First-principles data

HSE06 with spin–orbit coupling run on Ge/Si0.40625Ge0.5Sn0.09375, pseudomorphic on Ge(001) finished: calculated band gap of Ge = 0.716 eV
HSE06 with spin–orbit coupling run on Si/SiSn (Sn content 12.5%), pseudomorphic on Si(001) finished: calculated band gap of Si = 1.12 eV, calculated band gap of Si0.875Sn0.125 = 0.600 eV